Calculated properties

When triclinic C7H14ClNS2Sn (P-1) is calculated with r2SCAN+rVV10, the gap slope with pressure is -89.9 meV/GPa, the theoretical gap slope with log volume is 0.99 eV, the theoretical least direct gap slope with log volume is 0.99 eV and the hydrostatic bulk modulus is 11.0 GPa.

When triclinic K2Co(H2P2O7)2·2H2O (P-1) is calculated with r2SCAN+U, the gap slope with pressure is -12.9 meV/GPa, the theoretical gap slope with log volume is 0.31 eV, the theoretical least direct gap slope with log volume is 0.31 eV, the log moment slope with log volume is -0.01 and the hydrostatic bulk modulus is 23.7 GPa.

When rhombohedral Zn3FeInO6 (R3m) is calculated with r2SCAN+U, the gap slope with pressure is 17.1 meV/GPa, the theoretical gap slope with log volume is -2.81 eV, the theoretical least direct gap slope with log volume is -2.81 eV, the log moment slope with log volume is 0.11 and the hydrostatic bulk modulus is 164 GPa.

We ran r2SCAN meta-GGA on monoclinic AgTeO3 (P2_1/m) and found that its gap slope with pressure is 13.7 meV/GPa, its theoretical gap slope with log volume is -1.07 eV, its theoretical least direct gap slope with log volume is -0.96 eV and its hydrostatic bulk modulus is 77.9 GPa.

We ran r2SCAN+rVV10 on monoclinic Cd2ZrF8·6H2O (C2/c) and found that its gap slope with pressure is -1.3 meV/GPa, its theoretical gap slope with log volume is 0.06 eV, its theoretical least direct gap slope with log volume is -0.13 eV and its hydrostatic bulk modulus is 50.2 GPa.

We ran r2SCAN+U on Ba2VF6 (P21/c) and found that its gap slope with pressure is 148 meV/GPa, its theoretical gap slope with log volume is -5.08 eV, its theoretical least direct gap slope with log volume is -5.08 eV, its log moment slope with log volume is 0.00 and its hydrostatic bulk modulus is 34.4 GPa.

When Ca2ZnAsP (P21/m) is calculated with r2SCAN meta-GGA, the gap slope with pressure is -36.7 meV/GPa, the theoretical gap slope with log volume is 2.06 eV, the theoretical least direct gap slope with log volume is 2.06 eV and the hydrostatic bulk modulus is 56.0 GPa.

When triclinic C20H28Cd3N2O20 (P-1) is calculated with r2SCAN+rVV10, the gap slope with pressure is -167 meV/GPa, the theoretical gap slope with log volume is 3.39 eV, the theoretical least direct gap slope with log volume is 3.05 eV and the hydrostatic bulk modulus is 20.3 GPa.

When KSH (P21/m) is calculated with r2SCAN meta-GGA, the gap slope with pressure is 158 meV/GPa, the theoretical gap slope with log volume is -2.49 eV, the theoretical least direct gap slope with log volume is -2.49 eV and the hydrostatic bulk modulus is 15.8 GPa.

When monoclinic Na2Ho2B2TeO10 (P2_1/c) is calculated with r2SCAN meta-GGA (remark: 4f levels left out), the gap slope with pressure is 36.9 meV/GPa, the theoretical gap slope with log volume is -4.06 eV, the theoretical least direct gap slope with log volume is -3.40 eV and the hydrostatic bulk modulus is 110 GPa.

We ran r2SCAN+U on monoclinic Y2NiRuO6 (P2_1/c) and found that its gap slope with pressure is -1.5 meV/GPa, its theoretical gap slope with log volume is 0.28 eV, its theoretical least direct gap slope with log volume is -0.53 eV, its log moment slope with log volume is 0.26 and its hydrostatic bulk modulus is 187 GPa.

We ran r2SCAN+rVV10 on monoclinic SnGeOF2 (C2/m) and found that its gap slope with pressure is -70.5 meV/GPa, its theoretical gap slope with log volume is 1.37 eV, its theoretical least direct gap slope with log volume is 1.88 eV and its hydrostatic bulk modulus is 19.4 GPa.

We ran r2SCAN+rVV10 on monoclinic Bi3AuS5 (C2/m) and found that its gap slope with pressure is -43.4 meV/GPa, its theoretical gap slope with log volume is 1.99 eV, its theoretical least direct gap slope with log volume is 1.99 eV and its hydrostatic bulk modulus is 45.8 GPa.

We ran r2SCAN meta-GGA on rhombohedral Ba2CaC6O6N6 (R-3) and found that its gap slope with pressure is 0.3 meV/GPa, its theoretical gap slope with log volume is -0.02 eV, its theoretical least direct gap slope with log volume is 0.00 eV and its hydrostatic bulk modulus is 49.4 GPa.

When monoclinic SrLa2RhO6 (P2_1/c) is calculated with r2SCAN meta-GGA, the gap slope with pressure is -12.6 meV/GPa, the theoretical gap slope with log volume is 1.72 eV, the theoretical least direct gap slope with log volume is 1.05 eV, the log moment slope with log volume is 0.13 and the hydrostatic bulk modulus is 136 GPa.

We ran r2SCAN meta-GGA on hexagonal K4Er(P3O9)2Cl·3H2O (P6_3/m) (remark: 4f levels left out) and found that its gap slope with pressure is -2.0 meV/GPa, its theoretical gap slope with log volume is 0.05 eV, its theoretical least direct gap slope with log volume is 0.04 eV and its hydrostatic bulk modulus is 23.4 GPa.